DFT results

- AgCdCuSe4Si (space group I-4): DFT (r2SCAN) elastic constant (C11) 80.8 GPa, elastic constant (C12) 54.6 GPa, elastic constant (C13) 51.7 GPa, elastic constant (C33) 72.2 GPa, elastic constant (C44) 26.3 GPa, elastic constant (C66) 27.3 GPa
- Ge6Lu4Rh7 (space group Im-3m): DFT (r2SCAN) elastic constant (C11) 261 GPa, elastic constant (C12) 104 GPa, elastic constant (C44) 98.8 GPa
- perovskite-type CuO6Ta2 (space group Pmmm): DFT (r2SCAN) elastic constant (C44) 58.8 GPa, elastic constant (C55) 67.8 GPa, elastic constant (C66) 84.6 GPa
- Ba8Ge2Zn (space group C2/m): DFT (r2SCAN) elastic constant (C44) 11.8 GPa, elastic constant (C55) 9.0 GPa, elastic constant (C66) 13.4 GPa, elastic constant (C15) -2.1 GPa, elastic constant (C25) -1.8 GPa, elastic constant (C35) -0.9 GPa
- Br2H6N2Ni (space group C2/m): r2SCAN+U+rVV10 elastic constant (C44) 14.9 GPa, elastic constant (C55) 13.1 GPa, elastic constant (C66) 14.9 GPa, elastic constant (C15) 3.3 GPa, elastic constant (C25) 3.5 GPa, elastic constant (C35) 2.1 GPa
- FeGaMnW (space group F-43m): DFT (r2SCAN) elastic constant (C11) 242 GPa, elastic constant (C12) 134 GPa, elastic constant (C44) 137 GPa
- Fe4O9Ti2 (space group P-1): r2SCAN+U elastic constant (C11) 331 GPa, elastic constant (C12) 135 GPa, elastic constant (C13) 154 GPa, elastic constant (C22) 282 GPa, elastic constant (C23) 147 GPa, elastic constant (C33) 264 GPa
- GeNb3O6 (space group P63/mcm): DFT (r2SCAN) elastic constant (C11) 359 GPa, elastic constant (C12) 108 GPa, elastic constant (C13) 30.3 GPa, elastic constant (C33) 180 GPa, elastic constant (C44) 17.4 GPa
- Cr2S3 (space group R-3c): DFT (r2SCAN) elastic constant (C11) 185 GPa, elastic constant (C12) 65.0 GPa, elastic constant (C13) 73.2 GPa, elastic constant (C33) 166 GPa, elastic constant (C44) 79.6 GPa, elastic constant (C14) -11.9 GPa
- Ca3ZnAl3 (space group C2/m): DFT (r2SCAN) elastic constant (C46) 2.4 GPa
- CeK2Se4Y (space group P2/m): r2SCAN+rVV10 elastic constant (C11) 80.8 GPa, elastic constant (C12) 22.0 GPa, elastic constant (C13) 23.2 GPa, elastic constant (C22) 79.9 GPa, elastic constant (C23) 23.4 GPa, elastic constant (C33) 59.6 GPa
- In2Se3Si (space group P-1): r2SCAN+rVV10 elastic constant (C11) 33.0 GPa, elastic constant (C12) 10.8 GPa, elastic constant (C13) 10.9 GPa, elastic constant (C22) 31.9 GPa, elastic constant (C23) 10.9 GPa, elastic constant (C33) 40.5 GPa
- ordered BaIn0.5Ga0.5 (space group Amm2): DFT (r2SCAN) (remark: elastically unstable) elastic constant (C44) 14.8 GPa, elastic constant (C55) -2.5 GPa, elastic constant (C66) 15.0 GPa
- LuRu3O9 (space group P21/m): DFT (r2SCAN) elastic constant (C46) 1.6 GPa
- Ni2Ge3 (space group Pnma): DFT (r2SCAN) elastic constant (C44) 52.0 GPa, elastic constant (C55) 105 GPa, elastic constant (C66) 98.9 GPa
- Mg5Rh6Sb (space group Immm): DFT (r2SCAN) elastic constant (C44) 91.7 GPa, elastic constant (C55) 68.3 GPa, elastic constant (C66) 88.4 GPa
- AlGa2N3 (space group Imm2): DFT (r2SCAN) elastic constant (C11) 397 GPa, elastic constant (C12) 52.5 GPa, elastic constant (C13) 156 GPa, elastic constant (C22) 396 GPa, elastic constant (C23) 156 GPa, elastic constant (C33) 291 GPa
- olivine FeMgO4Si: r2SCAN+U elastic constant (C11) 182 GPa, elastic constant (C12) 91.5 GPa, elastic constant (C13) 84.2 GPa, elastic constant (C22) 258 GPa, elastic constant (C23) 85.2 GPa, elastic constant (C33) 292 GPa
- Mn6O5F7 (space group C2): r2SCAN+U elastic constant (C11) 137 GPa, elastic constant (C12) 70.6 GPa, elastic constant (C13) 120 GPa, elastic constant (C22) 375 GPa, elastic constant (C23) 75.6 GPa, elastic constant (C33) 152 GPa
- BaCa2RhIn (space group P4/mmm): DFT (r2SCAN) elastic constant (C11) 76.1 GPa, elastic constant (C12) 17.2 GPa, elastic constant (C13) 12.9 GPa, elastic constant (C33) 106 GPa, elastic constant (C44) 11.9 GPa, elastic constant (C66) 17.3 GPa
- C15H24CrN3 (space group R3): r2SCAN+rVV10 elastic constant (C15) -1.1 GPa
- GdGe2Ir (space group Immm): DFT (r2SCAN) elastic constant (C11) 214 GPa, elastic constant (C12) 61.9 GPa, elastic constant (C13) 105 GPa, elastic constant (C22) 267 GPa, elastic constant (C23) 82.4 GPa, elastic constant (C33) 202 GPa
- Al5As2PSe3 (space group Pmm2): DFT (r2SCAN) elastic constant (C11) 122 GPa, elastic constant (C12) 14.3 GPa, elastic constant (C13) 37.7 GPa, elastic constant (C22) 111 GPa, elastic constant (C23) 35.4 GPa, elastic constant (C33) 82.3 GPa
- AsBO5Pb (space group P3_1): DFT (r2SCAN) elastic constant (C11) 139 GPa, elastic constant (C12) 54.6 GPa, elastic constant (C13) 61.6 GPa, elastic constant (C33) 200 GPa, elastic constant (C44) 37.7 GPa, elastic constant (C14) -1.1 GPa
- Ag4Rb2S3 (space group C2/m): DFT (r2SCAN) elastic constant (C46) -1.4 GPa
- Ba2DyReO6 (space group Fm-3m): DFT (r2SCAN) elastic constant (C11) 269 GPa, elastic constant (C12) 101 GPa, elastic constant (C44) 62.3 GPa
- NbRu2P12 (space group C2/c): DFT (r2SCAN) elastic constant (C11) 265 GPa, elastic constant (C12) 73.2 GPa, elastic constant (C13) 86.3 GPa, elastic constant (C22) 329 GPa, elastic constant (C23) 50.3 GPa, elastic constant (C33) 295 GPa
- Hf4ScZn5 (space group P4/mmm): DFT (r2SCAN) elastic constant (C11) 148 GPa, elastic constant (C12) 98.4 GPa, elastic constant (C13) 98.5 GPa, elastic constant (C33) 148 GPa, elastic constant (C44) 85.6 GPa, elastic constant (C66) 86.4 GPa
- Ge6Nb2V (space group C222): DFT (r2SCAN) elastic constant (C11) 286 GPa, elastic constant (C12) 60.5 GPa, elastic constant (C13) 67.9 GPa, elastic constant (C22) 272 GPa, elastic constant (C23) 67.8 GPa, elastic constant (C33) 355 GPa
- Se2TeZn3 (space group Cc): r2SCAN+rVV10 and r2SCAN elastic constant (C11) 107 GPa, elastic constant (C12) 43.5 GPa, elastic constant (C13) 35.9 GPa, elastic constant (C22) 106 GPa, elastic constant (C23) 36.2 GPa, elastic constant (C33) 113 GPa
- BBa2Se4 (space group P2_1/m): r2SCAN+rVV10 elastic constant (C44) 20.8 GPa, elastic constant (C55) 19.6 GPa, elastic constant (C66) 19.0 GPa, elastic constant (C15) -14.2 GPa, elastic constant (C25) 2.4 GPa, elastic constant (C35) -6.2 GPa
- ordered Cd0.75Zn0.25Te (space group I-42m): r2SCAN+rVV10 elastic constant (C11) 57.7 GPa, elastic constant (C12) 38.5 GPa, elastic constant (C13) 38.5 GPa, elastic constant (C33) 57.4 GPa, elastic constant (C44) 22.0 GPa, elastic constant (C66) 22.3 GPa